First-principles data

## Sc2NiAl4Ge2 (I4/mmm)
DFT (r2SCAN) results
ΔE_hull: 0.0 meV/atom
cohesive energy (E_coh): 4.49 eV/atom
Fermi-level density of states: 0.31 per eV per atom
unenhanced Sommerfeld coefficient γ: 6.48 mJ/(mol K²)
theoretical density: 4.40 g/cm³

## ScAuZn₄ (No. 191)
DFT (r2SCAN) results
ΔE_hull: 40 meV/atom
cohesive energy (E_coh): 2.57 eV/atom
Fermi-level density of states: 0.26 per eV per atom
unenhanced Sommerfeld coefficient γ: 3.60 mJ/(mol K²)
theoretical density: 8.80 g/cm³
ΔEf with SOC: -0.351 eV/atom